## CdLaTlBr6 [P-31c, #163]
r2SCAN+rVV10 results
formation energy: -1.5 eV/atom